Calculated properties

NiAs-type PtPb by DFT-r2SCAN => shear modulus 34 GPa, Young's modulus 93 GPa
ordered Ga0.875Al0.125S in P3m1 by DFT (LDA) => mean electron mass 0.60 electron masses
NiAu2Ga in Pmmm by DFT-PBEsol => lowest optical phonon at the zone centre (negative if imaginary) 40.82 cm⁻¹
WNiP in P-62m, neutral vacant Ni site, Ni-rich regime by DFT-r2SCAN => unrelaxed formation energy 0.93 eV, change of net moment 0.0 μB